Calculated properties

## Ca<sub>3</sub>PdSi<sub>3</sub> (calcium palladium silicide) (C2/m)
r²SCAN results
density of states at the Fermi level: 0.31 per eV per atom

## intermetallic Sc<sub>3</sub>AgGa<sub>2</sub> (P-3m1)
r²SCAN results
density of states at the Fermi level: 0.61 per eV per atom

## Zr<sub>3</sub>Ni<sub>2</sub>B<sub>2</sub>N<sub>3</sub> (I4/mmm)
r²SCAN results
density of states at the Fermi level: 0.28 per eV per atom

## SrAgSb<sub>2</sub> (strontium silver antimonide) (P4/nmm)
r2SCAN+rVV10 results
density of states at the Fermi level: 0.57 per eV per atom

## ZrCo<sub>3</sub>Si<sub>2</sub> (zirconium cobalt silicide) (P6/mmm)
r²SCAN results
density of states at the Fermi level: 0.45 per eV per atom

## intermetallic Mg<sub>7</sub>Zn<sub>2</sub> (P-3m1)
r²SCAN results
density of states at the Fermi level: 0.37 per eV per atom

## intermetallic Ca<sub>3</sub>Ni<sub>2</sub>Sn<sub>7</sub> (Cmmm)
r²SCAN results
density of states at the Fermi level: 0.47 per eV per atom

## Ca<sub>2</sub>PuTe<sub>3</sub> (calcium plutonium telluride) (Immm)
r2SCAN+rVV10 results
density of states at the Fermi level: 0.30 per eV per atom

## intermetallic Sc<sub>3</sub>Pd<sub>12</sub>Sn (P4/mmm)
r²SCAN results
density of states at the Fermi level: 0.52 per eV per atom

## intermetallic Mg<sub>3</sub>Pd<sub>2</sub>Hg<sub>3</sub> (P-62m)
r²SCAN results
density of states at the Fermi level: 0.24 per eV per atom

## type-II clathrate Na<sub>2</sub>CsGe<sub>17</sub>
r²SCAN results
density of states at the Fermi level: 0.31 per eV per atom

## intermetallic FeCu<sub>4</sub>ZnAl<sub>2</sub> (P4/mmm)
r²SCAN results
density of states at the Fermi level: 0.22 per eV per atom

## Hf4Fe3Pd (Pmmm)
r²SCAN results
density of states at the Fermi level: 0.54 per eV per atom

## intermetallic HfZr<sub>3</sub>Au<sub>2</sub> (P4mm)
r²SCAN results
density of states at the Fermi level: 0.40 per eV per atom

## SrCo4Al8 (I4/mmm)
r²SCAN results
density of states at the Fermi level: 0.43 per eV per atom

## Tb<sub>5</sub>Rh<sub>4</sub>Ge<sub>10</sub> (terbium rhodium germanide) (P4/mbm)
r²SCAN results
density of states at the Fermi level: 0.35 per eV per atom

## Pd12Sn3Sb (P4/mmm)
r²SCAN results
density of states at the Fermi level: 0.21 per eV per atom

## intermetallic MgSn (R-3m)
r²SCAN results
density of states at the Fermi level: 0.26 per eV per atom

## Zr5VRu4 (P4/mmm)
r²SCAN results
density of states at the Fermi level: 0.31 per eV per atom

## Hf4Ni3Pd (Pmm2)
r²SCAN results
density of states at the Fermi level: 0.59 per eV per atom

## Mn<sub>2</sub>CoRhAs<sub>2</sub> (manganese cobalt rhodium arsenide) (Pm)
r²SCAN results
density of states at the Fermi level: 0.46 per eV per atom

## Sr<sub>2</sub>U<sub>3</sub>S<sub>8</sub> (strontium uranium sulfide) (C2/m)
r2SCAN+rVV10 results
density of states at the Fermi level: 0.30 per eV per atom

## intermetallic La<sub>6</sub>RhPd<sub>3</sub> (P2<sub>1</sub>/c)
r²SCAN results
density of states at the Fermi level: 0.87 per eV per atom

## intermetallic La<sub>2</sub>Pd<sub>3</sub>ZnAl<sub>4</sub> (P-4m2)
r²SCAN results
density of states at the Fermi level: 0.77 per eV per atom

## intermetallic YNiSn (Pnma)
r²SCAN results
density of states at the Fermi level: 0.52 per eV per atom

## Ti2CrAg (P4/mmm)
r²SCAN results
density of states at the Fermi level: 0.62 per eV per atom

## intermetallic Ca<sub>2</sub>Y<sub>3</sub>Sn<sub>4</sub> (P2<sub>1</sub>/c)
r²SCAN results
density of states at the Fermi level: 0.29 per eV per atom

## ZrOsP (zirconium osmium phosphide) (Pnma)
r²SCAN results
density of states at the Fermi level: 0.53 per eV per atom

## intermetallic SrAg<sub>4</sub>In (F-43m)
r²SCAN results
density of states at the Fermi level: 0.42 per eV per atom

## Hf5SnSb2 (I4/mcm)
r²SCAN results
density of states at the Fermi level: 0.58 per eV per atom

## intermetallic Zr<sub>5</sub>Fe<sub>4</sub>Au (P4/mmm)
r²SCAN results
density of states at the Fermi level: 0.75 per eV per atom

## intermetallic HfPd<sub>3</sub>Au<sub>2</sub> (Cmmm)
r²SCAN results
density of states at the Fermi level: 0.30 per eV per atom